Computed values

## Nb₄FeP (I422, No. 97), (301) facet
DFT-r2SCAN results
surface energy: 2.59 J/m2

## Sc₅Sn₃ (P6₃/mcm, No. 193), (0001) facet
r2SCAN+rVV10 results
surface energy: 1.33 J/m2

## V₃Co₇ (C2/m, No. 12), (100) facet, 6.2 Å film
DFT-r2SCAN results
remark: doubtful
surface energy: 2.30 J/m2

## Pt₄Pd₃Sb (I4/mmm, No. 139), (100) facet, 4.0 Å film
DFT-r2SCAN results
surface energy: 1.64 J/m2

## AuPO4 (C2/c), (001) surface, ending in half a plane of Au over O
DFT-r2SCAN results
surface energy: 1.12 J/m2

## IrSbAs (P21/c), (001) surface, 5.9 Å film
DFT (LDA) results
remark: doubtful: it includes the strain energy of another functional's geometry
surface energy: 1.32 J/m2

## Tl2GaAlTe4 (I-42m), (100) surface
DFT-r2SCAN results
surface energy: 0.18 J/m2

## Hf₅TiC₆ (C2/m, No. 12), (101̄) facet
DFT-r2SCAN results
surface energy: 1.83 J/m2

## Hg₂Cd₂ZnSe₅ (I4̄m2, No. 119), (1110) facet, Hg₂Cd₂ZnSe₅-terminated, with Hg₂Cd₂ZnSe₅ beneath
r2SCAN+rVV10 results
surface energy: 0.41 J/m2

## TiCo2As (Fm-3m), (110) surface
DFT-r2SCAN results
surface energy: 1.19 J/m2

## LaRhPdGa₂ (P4/nmm, No. 129), (100) facet, 4.3 Å film
r2SCAN+SOC results
surface energy: 1.18 J/m2

## Co (P6/mmm), (10-11) surface, 9.8 Å film
PBEsol+SOC results
surface energy: 2.66 J/m2
expt.: Co (phase not stated): mean surface energy = 2.282 J/m² (high temperature, printed temperature unit doubtful)

## Sr₂₁La₆O₂₆ (I4/mmm, No. 139), (001) facet
DFT-r2SCAN results
surface energy: 0.43 J/m2

## Hf3N2 (R3m), (10-14) surface
DFT-r2SCAN results
surface energy: 1.84 J/m2

## Cs₂TiMo₃O₁₂ (C2, No. 5), (100) facet
DFT-r2SCAN results
surface energy: 0.10 J/m2

## LiYCd₂Te₄ (P3̄m1, No. 164), (0001) facet
r2SCAN+rVV10 results
remark: may be polar
surface energy: 0.74 J/m2